Computed values

Q: What does r2SCAN+rVV10 give for C18H32CdN6O6S2 (space group No. 2)?
A: The me* (DOS) is 9.8 m_0, the conduction-band effective DOS at room temperature is 7.6e+20 cm⁻³, the energy difference between the first and second conduction bands is 0.88 eV, the hole effective mass mp* is 12 m_0, the DOS effective mass m*_DOS (holes) is 11 m_0 and the Nv at room temperature is 9.2e+20 cm⁻³.

Task: estimate the r2SCAN with HSE06 band edges result for Cu on Be's site in wurtzite BeTe (space group P63mc) (in the growth that favours it most) (remark: further charges may be stable).
Answer: defect formation energy at the valence band maximum (q = 0) 0.62 eV and defect formation energy at the valence band maximum (q = -1) 1.08 eV

Task: estimate the r2SCAN+rVV10, against HSE06's band edges result for chromium replacing indium (Cr_{In}) in In2BaSe4 (space group No. 70).
Answer: donor ionisation energy (EC − ED) 1.98 eV, energy of the defect's acceptor level (E_VBM = 0) 1.95 eV and depth of the deepest CTL from the closest band edge 0.72 eV

Q: What does r2SCAN meta-GGA give for AlYGeO5 (space group No. 55)?
A: The average on-site force constant of Y is 234 N/m, the average on-site force constant of Al is 339 N/m, the average on-site force constant of Ge is 505 N/m and the average on-site force constant of O is 263 N/m.

Task: estimate the r2SCAN meta-GGA result for Al4Y3Si6 (space group No. 164).
Answer: ρλ along the worst axis 97.6 ×10⁻¹⁶ Ω m²

Task: estimate the SCAN+rVV10 result for BiNbHf2 (space group No. 123).
Answer: DOS within ~0.2 eV of EF 0.610 states/eV per atom and average electron speed at the Fermi level 4.604 10⁵ m/s

Q: What does r2SCAN meta-GGA give for Mg6PtAg (space group R-3m)?
A: The width of the hyperbolic region is 0.00 eV and the mean interband ε″ (800–2500 nm) is 18.

Task: estimate the r2SCAN meta-GGA result for Hf6Sn2Si (space group P-62m).
Answer: mean interband ε″ (800–2500 nm) 29

Q: What does r2SCAN + spin-orbit coupling give for hole carriers in antiperovskite AlY3C (remark: The undoped crystal's own electrons and holes change the coefficient by 10 μV/K or more up to 10²⁰ per cm³ at 300 K, up to 10²¹ at 600 K and up to 10²¹ at 900 K, and the second set's often at heavier doping and lower temperature too. Those values, of which some even have their sign reversed, hang on the overlap, and on giving electrons and holes the same relaxation time. r2SCAN can close a real gap. HSE06 gives these bands no gap)?
A: The absolute Seebeck coefficient S(T = 300 K) at doping level N = 1e+18 cm⁻³ is -34 uV/K, the absolute Seebeck coefficient S(T = 300 K) at doping level N = 1e+19 cm⁻³ is -32 uV/K, the absolute Seebeck coefficient S(T = 300 K) at doping level N = 1e+20 cm⁻³ is -7 uV/K and the absolute Seebeck coefficient S(T = 300 K) at doping level N = 1e+21 cm⁻³ is 50 uV/K.

Q: What does HSE06 hybrid DFT give for Bi2SnCa (space group No. 123)?
A: The calculated Eg (with SOC) is 0.00 eV.

Q: What does r2SCAN+rVV10 give for La7GeBi2N2 (space group No. 139)?
A: The Ge 4p PDOS per atom integrated over occupied states is 2.9, the germanium 4p band centre (filled states only, Fermi level at zero) is -1.95 eV, the Bi 6s PDOS per atom integrated over occupied states is 1.6, the bismuth 6s band centre (filled states only, Fermi level at zero) is -10.99 eV, the Bi 6p PDOS per atom integrated over occupied states is 3.7 and the bismuth 6p band centre (filled states only, Fermi level at zero) is -2.54 eV.

Task: estimate the r2SCAN+U result for MnCoMg6O8 (space group No. 123).
Answer: volume per atom 10 A^3/atom